DFT results

| formula | space group | measured | method | remark | result |
|---|---|---|---|---|---|
| Cs2LiCrI6 | P-3m1 | - | r2SCAN+U+rVV10 | - | energy above hull 0.0 meV/atom; density 4.71 g/cm³; formation energy with spin-orbit coupling -1.233 eV/atom |
| Cs2Tl3AgF12 | R-3m | - | r2SCAN | - | energy above hull 46 meV/atom; cohesive energy 3.32 eV/atom; density 5.60 g/cm³; formation energy with spin-orbit coupling -2.128 eV/atom |
| Ca3Cu2O4Cl2 | I4/mmm | - | r2SCAN | - | energy above hull 0.0 meV/atom; cohesive energy 4.77 eV/atom; density 4.00 g/cm³ |
| rhombohedral Ba₃CaRhO₆ | R3̄c | - | r2SCAN | - | energy above hull 0.0 meV/atom; cohesive energy 5.31 eV/atom; density 6.10 g/cm³ |
| triclinic Li₆Nb₂O₇ | P1̄ | - | r2SCAN | - | energy above hull 66 meV/atom; cohesive energy 5.25 eV/atom; density 3.83 g/cm³ |
| LiCoN | Pnma | - | r2SCAN | - | energy above hull 14 meV/atom; cohesive energy 3.95 eV/atom; density 4.39 g/cm³ |
| triclinic CeS₂I₂ | P1̄ | - | r2SCAN+rVV10 | - | energy above hull 12 meV/atom; cohesive energy 3.97 eV/atom; density 4.46 g/cm³; formation energy with spin-orbit coupling -1.291 eV/atom |
| trigonal HgTiVI₆ | P312 | - | r2SCAN+U+rVV10 | - | energy above hull 146 meV/atom; density 4.96 g/cm³; formation energy with spin-orbit coupling -0.572 eV/atom |
| monoclinic UIBr₃ | C2/m | UIBr3 (phase not stated): formation enthalpy -177.1 kcal/mol, or -1.536 eV/atom (298 K) | r2SCAN+rVV10 | - | energy above hull 4 meV/atom; cohesive energy 3.85 eV/atom; density 5.47 g/cm³; formation energy with spin-orbit coupling -1.462 eV/atom |
| monoclinic Na₂Mg(H₂P₂O₇)₂·4H₂O | P2₁/m | - | r2SCAN+rVV10 | - | energy above hull 13 meV/atom; cohesive energy 4.47 eV/atom; density 2.22 g/cm³ |
| monoclinic HoAuO₃ | P2₁/m | - | r2SCAN | 4f levels left out | energy above hull 0.0 meV/atom; density 10.85 g/cm³; formation energy with spin-orbit coupling -2.116 eV/atom |
| triclinic C₁₆H₁₈Br₂N₂NiO₂S₄ | P1̄ | - | r2SCAN+rVV10 | - | energy above hull 265 meV/atom; cohesive energy 4.57 eV/atom; density 1.93 g/cm³ |
| orthorhombic Ba₂MgZrSe₅ | Cmc2₁ | - | r2SCAN+rVV10 | - | energy above hull 38 meV/atom; cohesive energy 4.78 eV/atom; density 5.10 g/cm³ |
| orthorhombic BaPb₃Ti₄O₁₂ | Pmm2 | - | r2SCAN | - | energy above hull 4 meV/atom; cohesive energy 5.92 eV/atom; density 7.26 g/cm³; formation energy with spin-orbit coupling -2.708 eV/atom |
| monoclinic NaAs₂S₃ | Cm | - | r2SCAN+rVV10 | - | energy above hull 110 meV/atom; cohesive energy 3.17 eV/atom; density 2.81 g/cm³ |
| monoclinic InAl₃N₄ | Cm | - | r2SCAN | - | energy above hull 85 meV/atom; cohesive energy 5.20 eV/atom; density 4.50 g/cm³ |
| cubic Rb₄CdU₃O₁₂ | Im3̄m | - | r2SCAN | - | energy above hull 0.0 meV/atom; cohesive energy 5.55 eV/atom; density 7.00 g/cm³; formation energy with spin-orbit coupling -2.853 eV/atom |
| monoclinic KCmSiS₄ | P2₁ | - | r2SCAN+rVV10 | - | energy above hull 0.0 meV/atom; cohesive energy 4.78 eV/atom; density 4.26 g/cm³; net moment 0.00 μB per formula unit; formation energy with spin-orbit coupling -1.595 eV/atom |
| calcite-type indium borate | R3̄c | - | r2SCAN | - | energy above hull 0.0 meV/atom; cohesive energy 5.71 eV/atom; density 5.50 g/cm³ |
| triclinic KNpH₂Cl₈ | P1̄ | - | r2SCAN+rVV10 | - | energy above hull 11 meV/atom; cohesive energy 3.29 eV/atom; density 3.05 g/cm³; formation energy with spin-orbit coupling -1.554 eV/atom |
| GdTaO4 | P2/c | - | r2SCAN | - | energy above hull 0.0 meV/atom; cohesive energy 7.40 eV/atom; density 8.81 g/cm³; formation energy with spin-orbit coupling -3.509 eV/atom |
| Cu2Ru3O8 | C2/m | - | r2SCAN+U | - | energy above hull 117 meV/atom; density 6.51 g/cm³ |
| orthorhombic CaYbBr₄ | Cmmm | - | r2SCAN+rVV10 | - | energy above hull 18 meV/atom; cohesive energy 3.95 eV/atom; density 4.48 g/cm³; formation energy with spin-orbit coupling -2.197 eV/atom |
| CeHTe | P-6m2 | - | r2SCAN | - | energy above hull 0.0 meV/atom; cohesive energy 4.25 eV/atom; density 6.69 g/cm³; formation energy with spin-orbit coupling -1.387 eV/atom |